Calculated properties

* BaSc₂Si₃O₁₀ in #11: r²SCAN energy above the convex hull 0.0 meV per atom, atomisation energy per atom 6.67 eV per atom, density ρ 3.93 g/cc
* Sc-Hf-Ni compound Sc₂HfNi₉ in #194: r²SCAN plasma frequency ωp 2.93 eV, Fermi-surface rms average of vF 2.27 ×10⁵ m/s, bulk resistivity × electron mean free path 14.2 ×10⁻¹⁶ Ω m², current spin polarisation P -4 %
* RbAlThS₄ (rubidium aluminum thorium sulfide) in #11: r2SCAN with spin–orbit coupling SOC-induced valence-band spin splitting 0.00 meV, VB spin-splitting coefficient α 0.00 eV Å, conduction-electron spin splitting 0.00 meV, CB spin-splitting coefficient α 0.00 eV Å
* stannite CuZn2GaSe4 in I-42m, Se vacancy: r2SCAN with HSE06 band edges number of unpaired electrons in the +2 charge state 0.00, number of unpaired electrons in the 0 charge state 0.00, number of unpaired electrons in the -1 charge state 1, number of unpaired electrons in the -2 charge state 0.00
* HgZnF₅ (mercury zinc fluoride) in #15: r²SCAN mean Bader effective charge QB of Hg 1.60 e, mean Bader effective charge QB of Zn 1.65 e, mean Bader effective charge QB of F -0.65 e
* Ca-La-Pd-Zn compound CaLaPd₂Zn₂ in #164: r²SCAN mean Bader effective charge QB of Ca 1.39 e, mean Bader effective charge QB of La 1.53 e, mean Bader effective charge QB of Pd -1.24 e, mean Bader effective charge QB of Zn -0.22 e
* Zn₄As₂Se in #63: r²SCAN electron effective mass for density of states calculations 0.28 m₀, effective density of states in the conduction band at 300 K 3.8e+18 cm^-3, energy distance from the lowest conduction band to the next 0.08 eV, mh* 0.22 m₀, m*_DOS,h 0.40 m₀, Nv at 300 K 6.3e+18 cm^-3
* Ta₂WO₆ (tantalum tungsten oxide) in #136: r2SCAN+U shifted to the HSE06 gap static refractive index n(0) 2.86, optical permittivity ε_opt 8.20, 589 nm refractive index 3.87, static electronic birefringence 1.052, refractive-index anisotropy at 589 nm 2.241, direct optical absorption onset E_onset at 1 μm⁻¹ 1.54 eV
* CuHgSBr in #51: r2SCAN+rVV10 shifted to the HSE06 gap calculated absorption onset energy minus bandgap 0.22 eV, direct optical absorption onset E_onset at 10 μm⁻¹ 2.79 eV, absorption coefficient at 589 nm from direct transitions 0.72 per μm, ideal solar cell efficiency η (thickness L = 0.5 μm, direct absorption) 18.4 %
* GaZr3N2 in P63/mmc: r²SCAN density ρ 6.99 g/cc, decomposition energy (negative if stable) 65 meV per atom, atomisation energy per atom 6.39 eV per atom, electronic DOS g(EF) 0.46 per eV per atom
* CeSb₃S₆ in #11: r2SCAN+rVV10 formation enthalpy -0.84 eV per atom
* RbTl₂PaSe₄ (rubidium thallium protactinium selenide) in #10: r2SCAN+rVV10 energy above the convex hull 40 meV per atom, atomisation energy per atom 4.02 eV per atom, density ρ 6.72 g/cc, formation energy with SOC -1.089 eV per atom